First-principles data

At the r2SCAN+rVV10 level, Ag3AsSe4 [I-42m] shows a solar absorptance at zero transmittance of 69 %, a luminous transmittance of a 10 nm thick film of 60 %, an energy width ΔE of the hyperbolic window of 0.00 eV and an interband ε<sub>2</sub> averaged over 800–2500 nm of 7.9.

According to r2SCAN+rVV10, GeSb<sub>4</sub>Se<sub>4</sub> [P-3m1, #164] has a solar absorptance at zero transmittance of 43 %, a luminous transmittance of a 10 nm thick film of 10 %, an energy width ΔE of the hyperbolic window of 0.00 eV and an interband ε<sub>2</sub> averaged over 800–2500 nm of 18.

According to DFT (r2SCAN), Y<sub>2</sub>Sc<sub>2</sub>Si<sub>2</sub>C [I4/mmm, #139] has a solar absorptance at zero transmittance of 53 %, a luminous transmittance of a 10 nm thick film of 26 %, an energy width ΔE of the hyperbolic window of 0.00 eV and an interband ε<sub>2</sub> averaged over 800–2500 nm of 19.

According to r2SCAN+rVV10, Cs2AgInAt6 [Fm-3m] has a solar absorptance at zero transmittance of 81 %, a luminous transmittance of a 10 nm thick film of 81 % and an interband ε<sub>2</sub> averaged over 800–2500 nm of 3.2.

According to DFT (r2SCAN), Sr2SiN2 [Cmce] has a solar absorptance at zero transmittance of 72 %, a luminous transmittance of a 10 nm thick film of 76 %, an energy width ΔE of the hyperbolic window of 1.15 eV and an interband ε<sub>2</sub> averaged over 800–2500 nm of 1.5.

According to DFT (r2SCAN), Y<sub>2</sub>ScAlC [P4/mmm, #123] has a solar absorptance at zero transmittance of 53 %, a luminous transmittance of a 10 nm thick film of 23 %, an energy width ΔE of the hyperbolic window of 0.00 eV and an interband ε<sub>2</sub> averaged over 800–2500 nm of 17.

According to r2SCAN+rVV10, La<sub>2</sub>YAs<sub>3</sub> [I4/mmm, #139] has a solar absorptance at zero transmittance of 64 %, a luminous transmittance of a 10 nm thick film of 45 %, an energy width ΔE of the hyperbolic window of 0.00 eV and an interband ε<sub>2</sub> averaged over 800–2500 nm of 8.9.

According to DFT (r2SCAN), MoAs<sub>4</sub> [C2/c, #15] has a solar absorptance at zero transmittance of 54 %, a luminous transmittance of a 10 nm thick film of 26 %, an energy width ΔE of the hyperbolic window of 0.00 eV and an interband ε<sub>2</sub> averaged over 800–2500 nm of 10.

At the DFT (r2SCAN) level, LaIrAsF [P4/nmm] shows a solar absorptance at zero transmittance of 59 %, a luminous transmittance of a 10 nm thick film of 27 %, an energy width ΔE of the hyperbolic window of 0.00 eV and an interband ε<sub>2</sub> averaged over 800–2500 nm of 11.

At the r2SCAN+rVV10 level, ordered HgSe<sub>0.5</sub>S<sub>0.5</sub> [I-42d, #122] shows a solar absorptance at zero transmittance of 71 %, a luminous transmittance of a 10 nm thick film of 52 %, an energy width ΔE of the hyperbolic window of 0.00 eV and an interband ε<sub>2</sub> averaged over 800–2500 nm of 4.0.

At the r2SCAN+rVV10 level, BaGa<sub>2</sub>Sb<sub>2</sub> [R-3m, #166] shows a solar absorptance at zero transmittance of 56 %, a luminous transmittance of a 10 nm thick film of 27 %, an energy width ΔE of the hyperbolic window of 0.00 eV and an interband ε<sub>2</sub> averaged over 800–2500 nm of 4.4.

According to r2SCAN+rVV10, Ta2NiTeSe4 [Cmcm] has a solar absorptance at zero transmittance of 60 %, a luminous transmittance of a 10 nm thick film of 41 %, an energy width ΔE of the hyperbolic window of 0.00 eV and an interband ε<sub>2</sub> averaged over 800–2500 nm of 12.

According to r2SCAN+rVV10, Cu2HgSnTe2Se2 [Fmm2] has a solar absorptance at zero transmittance of 66 %, a luminous transmittance of a 10 nm thick film of 47 %, an energy width ΔE of the hyperbolic window of 0.00 eV and an interband ε<sub>2</sub> averaged over 800–2500 nm of 7.9.